{"compound": "monoclinic Ba2ThSnO6", "space_group": "C2/m, #12", "method": "r2SCAN meta-GGA", "unit cell volume (Z = 2) [Å³]": 324.4}
{"compound": "tetragonal FeCu2Ga4", "space_group": "I4/mmm, #139", "method": "r2SCAN meta-GGA", "unit cell volume [Å³]": 193.9, "number of atoms in the cell": 14, "volume per atom [Å³]": 13.85}
{"compound": "trigonal CsZnInCl6", "space_group": "P312, #149", "method": "HSE06 hybrid DFT", "unit cell volume (9 atoms) [Å³]": 291.6}
{"compound": "hexagonal NdHoH2Cl4", "space_group": "P-6m2, #187", "method": "r2SCAN+rVV10", "unit cell volume (8 atoms) [Å³]": 161.8}
{"compound": "Y3Ga5O12", "space_group": "Ia-3d", "method": "r2SCAN meta-GGA", "unit cell volume (Z = 8) [Å³]": 1853}
{"compound": "tetragonal B2AlAs3", "space_group": "I-4m2, #119", "method": "DFT-LDA", "unit cell volume [Å³]": 193.3, "number of atoms in the cell": 12}
{"compound": "ZrPtSi", "space_group": "Pnma", "method": "r2SCAN meta-GGA", "unit cell volume [Å³]": 196.2, "number of formula units Z": 4, "volume per atom [Å³]": 16.35}
{"compound": "NbV5C3", "space_group": "P31m", "method": "GGA-PBEsol", "unit cell volume [Å³]": 100.4, "number of formula units Z": 1}
{"compound": "trigonal Ta2C", "space_group": "P-31m, #162", "method": "rVV10", "unit cell volume (9 atoms) [Å³]": 128.2}
{"compound": "rhombohedral Sr4BiO3", "space_group": "R-3m, #166", "method": "r2SCAN+rVV10", "unit cell volume (hexagonal axes) [Å³]": 501.4, "number of atoms in the cell": 24}
{"compound": "MgZnO2", "space_group": "P3m1", "method": "DFT-LDA", "unit cell volume (4 atoms) [Å³]": 46.52}
{"compound": "tetragonal Mg2Ni2MnF10", "space_group": "P4_2/mnm, #136", "method": "r2SCAN+U", "unit cell volume [Å³]": 342.9, "number of formula units Z": 2}
{"compound": "monoclinic K2UCl8", "space_group": "C2/m, #12", "method": "r2SCAN+rVV10", "unit cell volume [Å³]": 653.8, "number of atoms in the cell": 22, "volume per atom [Å³]": 29.72}
{"compound": "orthorhombic Fe4Co", "space_group": "Fmmm, #69", "method": "r2SCAN+rVV10", "unit cell volume (20 atoms) [Å³]": 228.6, "volume per atom [Å³]": 11.43}
{"compound": "Nb2Si", "space_group": "P-62m", "method": "r2SCAN meta-GGA", "unit cell volume (9 atoms) [Å³]": 148.1}
{"compound": "Ti2SeO", "space_group": "P-62m", "method": "HSE06 hybrid DFT", "unit cell volume [Å³]": 161.5, "number of formula units Z": 3, "volume per atom [Å³]": 13.46}
{"compound": "tetragonal BaEuCu2Te2F2", "space_group": "P4mm, #99", "method": "r2SCAN meta-GGA", "unit cell volume [Å³]": 172.9, "number of formula units Z": 1}
{"compound": "cubic Zn4HfSnO8", "space_group": "F-43m, #216", "method": "MACE-MPA-0 (machine-learned potential)", "unit cell volume [Å³]": 674.0, "number of formula units Z": 4}
{"compound": "layered perovskite K2SrTa2O7", "method": "optB88-vdW", "unit cell volume (Z = 2) [Å³]": 349.1, "volume per atom [Å³]": 14.54}
{"compound": "cubic La4Os6O19", "space_group": "I23, #197", "method": "r2SCAN meta-GGA", "unit cell volume (58 atoms) [Å³]": 740.7, "volume per atom [Å³]": 12.77}
{"compound": "Fe4Ni5", "space_group": "I4/mmm", "method": "r2SCAN meta-GGA", "unit cell volume [Å³]": 201.4, "number of atoms in the cell": 18}
{"compound": "monoclinic Ti6CN5", "space_group": "P2/m, #10", "method": "MACE-MPA-0 (machine-learned potential)", "unit cell volume (12 atoms) [Å³]": 115.3}
{"compound": "trigonal Li2PtCl6", "space_group": "P-31m, #162", "method": "vdW-DF-cx", "unit cell volume [Å³]": 198.3, "number of atoms in the cell": 9, "volume per atom [Å³]": 22.03}
{"compound": "Ti6MoAl3", "space_group": "P21/m", "method": "r2SCAN meta-GGA", "unit cell volume [Å³]": 327.4, "number of atoms in the cell": 20}